First-principles data

crystal	space group	system	theory	remark	result
Al<sub>6</sub>Zr<sub>24</sub>N<sub>12</sub>F	#38	spin-paired calculation	r2SCAN meta-GGA	-	crystallographic density D<sub>x</sub> 6.29 g/cm³; cohesive energy 6.34 eV atom⁻¹; DOS at the Fermi level 0.414 per eV per atom
Fe<sub>3</sub>(PO<sub>4</sub>)(OH)<sub>6</sub>·6H<sub>2</sub>O	#1	-	r2SCAN+U+rVV10	-	crystallographic density D<sub>x</sub> 2.56 g/cm³; signed distance to the hull of all other phases (positive above) 42 meV atom⁻¹
Ba<sub>2</sub>SrCaS<sub>4</sub>	#10	-	HSE06 hybrid DFT	-	crystallographic density D<sub>x</sub> 3.801 g/cm³; average nearest-neighbor distance 3.019 Å; lattice parameter a 7.512 Å; b-axis lattice constant 4.338 Å; unit-cell parameter c 7.540 Å; angle β between the conventional lattice vectors a and c 109.4 deg
AgCoPtO4	Imma	-	r2SCAN meta-GGA	-	crystallographic density D<sub>x</sub> 8.86 g/cm³; signed distance to the hull of all other phases (positive above) 57 meV atom⁻¹; cohesive energy 4.30 eV atom⁻¹
ScTaMn<sub>4</sub>	#216	-	DFT-LDA	-	crystallographic density D<sub>x</sub> 9.77 g/cm³; signed distance to the hull of all other phases (positive above) 15 meV atom⁻¹; DOS at the Fermi level 1.25 per eV per atom
ZnVO(PO<sub>4</sub>)	#15	-	r2SCAN+U	-	crystallographic density D<sub>x</sub> 4.11 g/cm³
amorphous Sb32Ga28Te40	-	-	r2SCAN+rVV10	a learned potential made the glass	dens. 5.626 g/cm³; Young's modulus E 31.389 GPa; mean coordination number 3.190; avg. bond length 2.742 Å; energy of formation from the elements -0.130 eV atom⁻¹
Mn<sub>2</sub>Co<sub>3</sub>IrGa<sub>2</sub>	#115	-	r2SCAN meta-GGA	-	crystallographic density D<sub>x</sub> 10.5 g/cm³
glassy Fe<sub>0.73</sub>B<sub>0.22</sub>Si<sub>0.05</sub>	-	-	r2SCAN meta-GGA	a learned potential made the glass	dens. 7.103 g/cm³; mean coordination number 11.985; avg. bond length 2.457 Å; energy of formation from the elements -0.021 eV atom⁻¹
La2ThSi3O11	Pn-3	-	r2SCAN meta-GGA	-	crystallographic density D<sub>x</sub> 7.00 g/cm³; signed distance to the hull of all other phases (positive above) 208 meV atom⁻¹; cohesive energy 6.80 eV atom⁻¹
Sc<sub>3</sub>TeI<sub>7</sub>	#156	-	r2SCAN+rVV10	-	crystallographic density D<sub>x</sub> 4.80 g/cm³; signed distance to the hull of all other phases (positive above) 13 meV atom⁻¹; cohesive energy 3.73 eV atom⁻¹
Sr5Ag2O8	Immm	-	r2SCAN meta-GGA	-	crystallographic density D<sub>x</sub> 5.35 g/cm³; signed distance to the hull of all other phases (positive above) 30 meV atom⁻¹; cohesive energy 4.59 eV atom⁻¹